DFT results

Calculations on Mn2(HPO3)F2 (Pnma) with r2SCAN+U yield a K/μ of 1.95, a longitudinal sound velocity of 5.55 km/s, a S-wave velocity VS of 3.07 km/s, a Debye velocity of 3.42 km/s, a Debye temp. of 445 K and a κ_min of 1.2 W m-1 K-1.
Calculations on C11H13ClN2O2 (P2_1) with r2SCAN+rVV10 yield an E above hull of 155 meV per atom, an E_coh of 4.83 eV/atom and a mass per unit volume of 1.46 g/cm3.